First-principles data

compound & space group & theory & remark & formation energy [eV/atom] \\
\hline
SnCdAg₂Te₄ & I-42m, tetragonal & LDA & doubtful: it includes the strain energy of another functional's geometry & -0.11 \\